Simulation summary

formula, space group, method, wavelength of the reflectance dip [nm], R_min at the reflectivity dip [%]
La2Pt6SnB, R-3m, r²SCAN, 720, 53